Computed values

Formula & Space group & Functional & Mean Bader effective charge Q$_B$ of Ca [e] & Mean Bader effective charge Q$_B$ of Ag [e] & Mean Bader effective charge Q$_B$ of Zn [e] \\
\hline
Zn$_4$Ag$_7$Ca$_3$ & C2/m & r2SCAN meta-GGA & 1.42 & -0.55 & -0.10 \\